DFT results

Mg2CrV3S8 [R-3m] was studied in r²SCAN, where its effective hole mass parallel to the ab plane equals 3.8 m0 and its c-axis hole mass m_h,c equals 2.2 m0. Within r²SCAN, BaCuGa2Si [Imm2] is found to have an ε_2^inter(3 eV) of 15 and an ε_2^inter(5 eV) of 8.2. K4HfSb2F14 [P-1] was studied in r²SCAN, where its energy above the convex hull equals 0.0 meV per atom, its energy of cohesion equals 4.45 eV/atom, its theoretical density equals 4.09 g/cm3 and its formation energy E_f calculated with spin–orbit coupling (SOC) equals -3.153 eV/atom. Within HSE06, C on N's site in Hf3O3N2 [Cm] (site 2a at 0.56 0 0.36) (remark: further charges may be stable) is found to have a trap level E_t − E_v (+3/-1) of 1.51 eV and a trap depth E_c − E_t (+3/-1) of 3.04 eV. brownmillerite Sr2In2O5 [Ima2] (+2.4% biaxial strain in the (100) plane, other dimensions held) was studied in PBEsol, where its frequency of the lowest Γ-point optical mode (negative values denote imaginary frequencies) equals 16.68 1/cm. CaB2S4 [P21/c] was studied in r²SCAN, where its elastic stiffness constant C46 equals -13.4 GPa. Within r²SCAN, Cd2P2O7 [P-1] is found to have a high-frequency dielectric constant of 3.07, a lattice contribution to the static dielectric constant of 5.83, a refraction index of 1.75, a n_max − n_min of 0.027, a R (below E_g) of 0.075 and an optical polarizability of 13.1 Å³ per formula unit. Within r²SCAN, Cd3SbBr3 [Pm] is found to have a directional harmonic mean hole mass ⟨1/m_h*⟩⁻¹ of 0.248 m0, a G_VRH of 5.61 GPa, a VRH-averaged elastic modulus E of 14.53 GPa, a VRH Poisson's ratio of 0.296 and an isotropic aggregate V_P of 2.062 km s⁻¹. Within vdW-DF-C09, ordered Sr0.5Ca0.5O [R-3m] is found to have a directional harmonic mean hole mass ⟨1/m_h*⟩⁻¹ of 0.810 m0, a G_VRH of 73.42 GPa, a VRH-averaged elastic modulus E of 180.1 GPa, a second-order elastic constant C11 of 201.4 GPa and a second-order elastic constant C12 of 60.45 GPa. monoclinic TaSb2(001)/monoclinic PbTi3O7(100) was studied in r2SCAN+rVV10 (remark: this method failed a lab check: work of separation), where its work of separation (WoS) equals 1.68 J m-2. F-43m GaAs(100) on P-4m2 AlGaAs2(001) [zincblende (100)], fit 4 was studied in r2SCAN+rVV10 with dielectric-dependent hybrid r2SCAN band edges (remark: not checked against measurements), where its band offset VBM(GaAs) − VBM(AlGaAs2) equals 0.28 eV and its band offset CBM(GaAs) − CBM(AlGaAs2) equals -0.23 eV. As measured, the interface of GaAs with Ga0.5Al0.5As has a valence band offset of 210 meV, or 0.21 eV (GaAs's edge is the higher, deduced from modulation-doped p-channel heterojunction). amorphous SiSrAlON (20.7 at.% Si, 12.2 at.% Sr, 7.7 at.% Al, 48.2 at.% O and 11.3 at.% N) was studied in r2SCAN+rVV10 (remark: a learned potential made the glass; this method failed its lab check; its conductivities tend to be low), where its Allen-Feldman thermal conductivity at 300 K equals 0.731 W/m·K and its D_th at 300 K equals 0.376 mm²/s. Mg3Ge2CN6 [C2/m] was studied in PBEsol (remark: doubtful: it relaxed to a cell whose proportions differ from the given one's by over 8%), where its average high-frequency dielectric constant equals 5.553 and its zero-frequency electronic refractive index (directional average) equals 2.357. Ca2Zn5Al [Cmcm] was studied in r²SCAN, where its abs. cross section per particle volume (small sphere in water, 400–700 nm) equals 23 μm²/μm³ and its abs. cross section per particle volume (small sphere in water, 700–1350 nm) equals 3.6 μm²/μm³. Within r²SCAN, Sc on amorphous HfSiO4 (remark: a learned potential made the glass) is found to have a vacuum WF of the gate electrode with the dielectric removed of 2.99 eV and a work per unit area to separate the interface without relaxation of 3.91 J m-2. Within r²SCAN, Sr2HfO4 [I41/acd] is found to have an energy above the convex hull of 18 meV per atom, an energy of cohesion of 6.49 eV/atom, a theoretical density of 6.54 g/cm3 and a formation energy E_f calculated with spin–orbit coupling (SOC) of -3.440 eV/atom. Within r2SCAN+U, Sr2MnAlO5 [Ima2] is found to have an energy above the convex hull of 3 meV per atom and a theoretical density of 4.75 g/cm3. Pd3GeSi2 [P4/mmm] was studied in r²SCAN, where its enthalpy of formation equals -0.22 eV/atom. NaLuPd6O8 [Pm-3] was studied in r²SCAN, where its reflectance (λ = 450 nm) equals 34 %, its reflectance (λ = 550 nm) equals 30 %, its reflectance (λ = 633 nm) equals 46 % and its reflectance (λ = 650 nm) equals 46 %. Within r2SCAN+U, Zn3Cr4(PO4)6 [P-1] is found to have a hole effective mass along [100] of 2.4 m0. Within r2SCAN+rVV10+SOC, Ta2NbRu6Pt3 [C2/m] (at 2 GPa) is found to have a V/N of 14.5 Å³ per atom. Within r²SCAN, kieserite-type ZnSeO4·H2O (at T = 300 K) is found to have a median speed of heat-carrying phonons of 2.3 km s⁻¹. Within r2SCAN+rVV10, TlBr3 [R-3] is found to have an effective hole mass parallel to the ab plane of 1.9 m0 and a c-axis hole mass m_h,c of 3.5 m0. CaAlYZn [P4mm] was studied in r²SCAN, where its mean density of states in a window of roughly ±0.2 eV centred on E_F equals 0.514 states/eV per atom, its mean magnitude of the group velocity on the Fermi surface equals 4.408 10⁵ m/s, its orientationally averaged unscreened plasma frequency equals 3.829 eV, its Drude plasma frequency for light polarized in the basal plane equals 3.997 eV, its free-carrier plasma energy in the c direction equals 3.468 eV and its mean ρ_0 × λ over crystal directions equals 18.34 10⁻¹⁶ Ω m².